{"formula": "κ-gallium oxide", "sg": "Pna2₁", "xc": "r²SCAN", "unit cell volume [Å³]": 406.0, "number of formula units Z": 8, "volume per atom [Å³]": 10.15}
{"formula": "cubic TaTl₃Te₄", "sg": "I-43m", "xc": "r²SCAN+rVV10", "conventional cell volume (Z = 2) [Å³]": 569.0}
{"formula": "trigonal TiWSSe₃", "sg": "P3m1", "xc": "r²SCAN+D3(BJ)", "conventional cell volume (Z = 1) [Å³]": 123.1}
{"formula": "tetragonal Co₂VTiSb₂", "sg": "P-4m2", "xc": "r²SCAN", "unit cell volume (Z = 1) [Å³]": 99.20, "volume per atom [Å³]": 16.53}
{"formula": "trigonal ordered Mg₀.₅Zn₀.₅S", "sg": "P3m1", "xc": "PBEsol", "unit cell volume (4 atoms) [Å³]": 83.52, "volume per atom [Å³]": 20.88}
{"formula": "Sb2FeNiS2", "sg": "Pm", "xc": "PBE", "remark": "doubtful", "volume of the conventional unit cell [Å³]": 105.6, "number of atoms in the cell": 6, "volume per atom [Å³]": 17.60}
{"formula": "C2H6Mg", "sg": "P21/c", "xc": "rVV10", "unit-cell volume [Å³]": 160.0, "number of atoms in the cell": 18, "volume per atom [Å³]": 8.889}
{"formula": "Cd2SnO4", "sg": "Pbam", "xc": "PBE", "unit-cell volume (Z = 2) [Å³]": 184.0}
{"formula": "monoclinic SnSSe", "sg": "P2/m", "xc": "LDA", "unit cell volume (6 atoms) [Å³]": 139.1}
{"formula": "tetragonal LiNbO₃ (lithium niobate)", "sg": "P4mm", "xc": "SevenNet-l3i5 (machine-learned potential)", "unit cell volume (Z = 1) [Å³]": 66.12, "volume per atom [Å³]": 13.22}
{"formula": "monoclinic Ir₂SbAsS₂", "sg": "P2₁", "xc": "r²SCAN+rVV10", "unit cell volume (Z = 2) [Å³]": 208.8}
{"formula": "cubic CoCa₄", "sg": "Pm-3m", "xc": "LDA", "unit cell volume [Å³]": 151.9, "number of atoms in the cell": 5}